{"compound": "Ag2Ga2Sn", "space_group": "C2/m, No. 12", "method": "r²SCAN", "shear modulus [GPa]": 15.9, "Young's modulus [GPa]": 44.2, "Poisson ratio": 0.39, "density [g/cm³]": 8.07, "hydrostatic bulk modulus [GPa]": 62.1, "universal anisotropy index": 1.1}